DFT results

amorphous 88.9SnO2–11.1In2O3 (mol%) by r²SCAN+rVV10 (remark: a learned potential made the glass) → material density 6.54 g cm⁻³
TiTa3N4 (Pm-3m), (211) surface, ending in Ta2N2 over TiTaN2 by r²SCAN → workfunction 4.40 eV
tetragonal Sr10Bi4O3(001) (I4/mmm), O termination above 2 Sr by r²SCAN+rVV10 → workfunction 3.36 eV
Ba3MnThS6 (R-3c) by r²SCAN+rVV10 → magnitude of CQ(Mn) 4.86 MHz, highest-frequency Mn NQR line 1.46 MHz, electric field gradient Vzz at Th -47.9 ×10²¹ V/m², Th-site field-gradient asymmetry parameter 0.00, magnitude of CQ(Th) 3599 MHz, highest-frequency Th NQR line 1080 MHz
orthorhombic GdPd2Ga (Pnma) by r²SCAN → electric field gradient Vzz at Gd 7.65 ×10²¹ V/m², Gd-site field-gradient asymmetry parameter 0.55, magnitude of CQ(Gd) 235 MHz, highest-frequency Gd NQR line 123 MHz, electric field gradient Vzz at Pd -6.47 ×10²¹ V/m², Pd-site field-gradient asymmetry parameter 0.81
hexagonal Mg2CdBN3 (P6_3/mmc) by GGA-PBEsol → volume per atom 13.7 Å3/atom
P4/mmm MnIr(101) on P63/mmc Ti2AlC(0001) by r²SCAN+rVV10 → interfacial work of separation 5.27 J/m^2, shortest interatomic distance across the interface 2.52 Å
cubic Mn2CrAl(110) (Fm-3m) by r²SCAN → surface energy per unit area 1.61 J/m^2
orthorhombic Mn3Ga2Al (Cmmm) by GGA-PBEsol → incompressibility 151 GPa
cubic VZn6 (Fm-3m) by r²SCAN → Drude plasma frequency 4.70 eV, RMS Fermi velocity 5.28 ×10⁵ m/s, ρ0 × λ 14.0 ×10⁻¹⁶ Ω m², degree of transport spin polarisation -48 %
triclinic Co2PdPt (P-1) by BEEF-vdW → DOS within ~0.4 eV of EF 1.018 states/eV per atom, spin polarization around the Fermi energy -71.30 %, largest local magnetic moment (spin contribution) 1.910 Bohr magnetons
L21 Co2ZrAl(110), Co2ZrAl termination above Co2ZrAl by r²SCAN → workfunction 4.12 eV
tetragonal MnCoGa (I4mm) by r²SCAN → D_calc 7.94 g cm⁻³, formation energy ΔEcp relative to the most competing phases -6 meV/atom, cohesive energy of the solid 3.85 eV per atom, density of states at the Fermi energy 0.17 per eV per atom
Ba2InF8 (C2/m) by r²SCAN → magnitude of CQ(In) 460 MHz, highest-frequency In NQR line 76.3 MHz
Pm-3m SmRh(110) on F-43m AlAs(110) by r²SCAN+rVV10 (remark: this method failed a lab check: work of separation) → interfacial work of separation 1.88 J/m^2
monoclinic hafnium dioxide (P2_1/c), Zr–S complex (Zr_{Hf}–S_{O}) by HSE → E_bind (Fermi level in the middle of the gap, isolated defects minus complex) 0.04 eV, E_bind (Fermi level at the conduction band minimum, isolated defects minus complex) 0.21 eV, E_bind (neutral pair from neutral constituents, isolated defects minus complex) 0.04 eV
tetragonal ZrNi15Si4 (P4/mmm) by r²SCAN → absorption cross section per particle volume (C_abs/V) for a small sphere immersed in water, 400 to 700 nm 15 μm²/μm³, absorption cross section per particle volume (C_abs/V) for a small sphere immersed in water, 700 to 1350 nm 2.6 μm²/μm³
cubic TaMnIrAl (F-43m) by BLYP → volume per atom 14.9 Å3/atom
tetragonal Li2Mg22N7F25 (P4/mmm) by HSE → calculated band gap 4.43 eV
Ti4In3, (0001)-oriented slab, ~12 Å slab cut parallel to the {0001} planes of the hexagonal parent structure by r²SCAN → DOS within ~0.2 eV of EF 1.159 states/eV per atom
In2AlF6 (C2/m) by PET-MAD-S 1.6 (machine-learned potential) → volume per atom 13.8 Å3/atom
diamond cubic elemental silicon, interstitial Ta atom, under the most favorable growth conditions for the defect by r²SCAN with HSE06 band edges → defect formation enthalpy with the Fermi energy at midgap 4.28 eV
Lu3InC (Pm-3m), -0.8% biaxial strain in the (110) plane by r²SCAN → D_calc 10.12 g cm⁻³, average nearest-neighbor distance 2.565 Å, minimum distance from Lu to its nearest neighbors 2.364 Å, maximum distance from Lu to its first-shell neighbors 2.378 Å, perpendicular strain ε⊥ along the (110) normal 0.330 %
tetragonal LaCu2HgSi (I4mm), fixed LaZn2HgSi cell by HSE → DOS within ~0.2 eV of EF 0.394 states/eV per atom
orthorhombic ZrWSi (Pnma) by r²SCAN → N(EF) with SOC 0.35 per eV per atom, atomization energy per atom with SOC 6.62 eV per atom
Ca2RhIrN2 (Pmmm) by r²SCAN → average atomic basin volume of calcium from Bader analysis 12.5 Å³, average atomic basin volume of rhodium from Bader analysis 22.8 Å³, average atomic basin volume of iridium from Bader analysis 25.0 Å³, average atomic basin volume of nitrogen from Bader analysis 12.5 Å³
monoclinic HgPdF4 (P2_1/c) by r²SCAN → absolute value of the spin moment μS at the Pd site (SOC included) 1.36 Bohr magnetons
zincblende gallium(III) antimonide (F-43m), Be incorporated on the Ga sublattice by HSE → spin magnetic moment in the -1 charge state 0 Bohr magnetons
triclinic C30H22Co2N4O10 (P-1) by r²SCAN+rVV10 → electric field gradient Vzz at Co -8.94 ×10²¹ V/m², Co-site field-gradient asymmetry parameter 0.79, magnitude of CQ(Co) 90.8 MHz, highest-frequency Co NQR line 18.1 MHz
P-6m2 WC(10-10) on Pm-3m LaSn3(110) by r²SCAN+rVV10 → interfacial work of separation 2.21 J/m^2, shortest interatomic distance across the interface 2.26 Å, contact potential difference V_CPD 2.19 eV
single-layer InSe on a Pd(110) electrode by r²SCAN+rVV10 → unrelaxed work of separation W_sep 1.37 J/m^2, interlayer spacing at the contact 1.95 Å, contact work function 4.80 eV
monoclinic bismuth oxide fluoride (P2_1/c) by r²SCAN shifted to the HSE06 gap → nc(589 nm) 2.08, refractive index n at 589 nm for polarisation normal to (100) 2.09, n (E ∥ b, λ = 589 nm) 2.13 [observed: BiOF (zavaritskite, P4/nmm): refractive index = 2.213 (at 589 nm), refractive index = 2.213 (at 589 nm, in the basal plane)]